DFT results

formula & space group & theory & result \\
\hline
C₂H₆S₂ & P2₁2₁2₁ & r2SCAN+D3(BJ) & unit cell volume 447.4 Å³; number of formula units Z 4 \\
GaY₂P & Cmcm & DFT (r2SCAN) & volume of the conventional unit cell 377.3 Å³; number of atoms in the cell 16; volume per atom 23.58 Å³ \\
Ag₂SrS₂ & I4₁/amd & hybrid DFT (HSE06) & volume of the unit cell 486.0 Å³; number of formula units Z 4; volume per atom 24.30 Å³ \\
AlRu₂Mg₂ & I4/mmm & DFT (r2SCAN) & volume of the unit cell 157.5 Å³; number of atoms in the cell 10 \\